DFT results

When MgBeS₂ (#8) is calculated with r²SCAN, the shear modulus is 35.0 GPa, the Young's modulus is 90.8 GPa, the Poisson ratio is 0.30, the density is 2.22 g/cm³, the hydrostatic bulk modulus is 74.7 GPa and the universal anisotropy index is 0.77.

We ran r²SCAN on SrGe₂O₅ (#2) and found that its shear modulus is 58 GPa and its Young's modulus is 151 GPa.

When Bi₂In₄O₉ (#55) is calculated with r²SCAN, the shear modulus is 35 GPa and the Young's modulus is 90 GPa.

When orthorhombic perovskite CaCoO₃ is calculated with r²SCAN+U, the shear modulus is 62.9 GPa, the Young's modulus is 162 GPa, the Poisson ratio is 0.28, the density is 4.53 g/cm³, the hydrostatic bulk modulus is 118 GPa and the universal anisotropy index is 0.50.

We ran r²SCAN on ScPd₅As (#123) and found that its shear modulus is 61.1 GPa, its Young's modulus is 163 GPa, its Poisson ratio is 0.33, its density is 9.66 g/cm³, its hydrostatic bulk modulus is 160 GPa and its universal anisotropy index is 0.16.

We ran r²SCAN on MoPd₄Pt₄ (#139) and found that its shear modulus is 82.0 GPa, its Young's modulus is 221 GPa, its Poisson ratio is 0.35, its density is 16 g/cm³, its hydrostatic bulk modulus is 244 GPa and its universal anisotropy index is 0.52.

We ran r²SCAN+rVV10 on SmAg₃Te₃ (#148) and found that its shear modulus is 15 GPa and its Young's modulus is 40 GPa.

When Ti2Rh (Cmcm) is calculated with r²SCAN, the shear modulus is 66.5 GPa, the Young's modulus is 176 GPa, the Poisson ratio is 0.33, the density is 7.21 g/cm³, the hydrostatic bulk modulus is 167 GPa and the universal anisotropy index is 0.34. Measurements on Ti2Rh (phase not stated) find a density of 6.76 g/cm³.

When La₂CoGaBi (#123) is calculated with r²SCAN+rVV10, the shear modulus is 29.4 GPa, the Young's modulus is 77.0 GPa, the Poisson ratio is 0.31, the density is 7.95 g/cm³, the hydrostatic bulk modulus is 65.2 GPa and the universal anisotropy index is 1.8.

When CsBa2Br5 (P21/c) is calculated with r²SCAN+rVV10, the shear modulus is 10.0 GPa, the Young's modulus is 25.6 GPa, the Poisson ratio is 0.29, the density is 4.56 g/cm³, the hydrostatic bulk modulus is 19.5 GPa and the universal anisotropy index is 0.29. Experiment gives CsBa2Br5 (P21/c) a density of 4.48 g/cm³ (single crystal, Eu-doped).

We ran r²SCAN on YWN3 (Ama2) and found that its shear modulus is 67.2 GPa, its Young's modulus is 173 GPa, its Poisson ratio is 0.28, its density is 7.07 g/cm³, its hydrostatic bulk modulus is 127 GPa and its universal anisotropy index is 0.87.

When Ti₂PSe₂ (#166) is calculated with r²SCAN+rVV10, the shear modulus is 34.0 GPa, the Young's modulus is 84.1 GPa, the Poisson ratio is 0.24, the density is 4.94 g/cm³, the hydrostatic bulk modulus is 46.3 GPa and the universal anisotropy index is 2.6.

We ran r²SCAN on ScTiN₂ (#166) and found that its shear modulus is 187 GPa and its Young's modulus is 449 GPa.

When Na8GeO3N2 (P1) is calculated with r²SCAN, the shear modulus is 23 GPa and the Young's modulus is 58 GPa.

We ran r²SCAN on VPt3Zn2 (P4/mmm) and found that its shear modulus is 85.5 GPa, its Young's modulus is 225 GPa, its Poisson ratio is 0.31, its density is 14.9 g/cm³, its hydrostatic bulk modulus is 201 GPa and its universal anisotropy index is 0.62.

We ran r²SCAN on V8N (P42/mnm) and found that its shear modulus is 67 GPa and its Young's modulus is 183 GPa.

When Co₂Fe₆V₃O₁₆(PO₄) (#5) is calculated with r²SCAN+U, the shear modulus is 44 GPa and the Young's modulus is 119 GPa.

We ran r²SCAN on La₂Zn₇Sn (#115) and found that its shear modulus is 41.3 GPa, its Young's modulus is 105 GPa, its Poisson ratio is 0.27, its density is 7.04 g/cm³, its hydrostatic bulk modulus is 74.8 GPa and its universal anisotropy index is 0.41.

We ran r²SCAN on Ca₃Ga₂ (#15) and found that its shear modulus is 19.0 GPa, its Young's modulus is 48.5 GPa, its Poisson ratio is 0.27, its density is 3.18 g/cm³, its hydrostatic bulk modulus is 35.4 GPa and its universal anisotropy index is 2.7.

We ran r²SCAN on BaPtAu₃ (#194) and found that its shear modulus is 19.4 GPa, its Young's modulus is 54.4 GPa, its Poisson ratio is 0.40, its density is 13.2 g/cm³, its hydrostatic bulk modulus is 92.5 GPa and its universal anisotropy index is 2.5.

We ran r²SCAN on Ti₃SnN₂ (#194) and found that its shear modulus is 101 GPa, its Young's modulus is 257 GPa, its Poisson ratio is 0.26, its density is 6.37 g/cm³, its hydrostatic bulk modulus is 180 GPa and its universal anisotropy index is 0.25.

When Sr2TiO(PO4)2 (Cc) is calculated with r²SCAN, the shear modulus is 56.7 GPa, the Young's modulus is 144 GPa, the Poisson ratio is 0.27, the density is 4.18 g/cm³, the hydrostatic bulk modulus is 104 GPa and the universal anisotropy index is 0.67.

We ran r²SCAN on Mg₂NiO₄ (#91) and found that its shear modulus is 74 GPa and its Young's modulus is 194 GPa.

When Y₅Fe₂Te₂ (#63) is calculated with r²SCAN+rVV10, the shear modulus is 38 GPa and the Young's modulus is 94 GPa.

When RaF2 (Fm-3m) is calculated with r²SCAN, the shear modulus is 22.2 GPa, the Young's modulus is 58.7 GPa, the Poisson ratio is 0.32, the density is 6.72 g/cm³, the hydrostatic bulk modulus is 55.5 GPa and the universal anisotropy index is 0.04. Experiment gives it a density of 6.7 g/cm³ (cubic, 298 K).

When Y₃O₃Se (#148) is calculated with r²SCAN, the shear modulus is 58.1 GPa, the Young's modulus is 147 GPa, the Poisson ratio is 0.27, the density is 5.16 g/cm³, the hydrostatic bulk modulus is 105 GPa and the universal anisotropy index is 0.07.

We ran r²SCAN on Y₁₂Co₆Ga (#204) and found that its shear modulus is 31 GPa and its Young's modulus is 78 GPa.

We ran r²SCAN+U on α-KMo₂O₂(PO₄)(P₂O₇) and found that its shear modulus is 23.2 GPa, its Young's modulus is 57.6 GPa, its Poisson ratio is 0.24, its density is 3.25 g/cm³, its hydrostatic bulk modulus is 31.8 GPa and its universal anisotropy index is 2.0.

We ran r²SCAN on Ni2PdGa3 (P4/mmm) and found that its shear modulus is 44.8 GPa, its Young's modulus is 124 GPa, its Poisson ratio is 0.38, its density is 9.38 g/cm³, its hydrostatic bulk modulus is 172 GPa and its universal anisotropy index is 2.8.

We ran r²SCAN on L21 Co₂TiSi and found that its shear modulus is 117 GPa and its Young's modulus is 299 GPa.

When AgMg₂AlTe₄ (#121) is calculated with r²SCAN+rVV10, the shear modulus is 14 GPa and the Young's modulus is 39 GPa.

When BaNiScS₃ (#2) is calculated with r²SCAN, the shear modulus is 36.7 GPa, the Young's modulus is 91.9 GPa, the Poisson ratio is 0.25, the density is 4.22 g/cm³, the hydrostatic bulk modulus is 61.3 GPa and the universal anisotropy index is 0.35.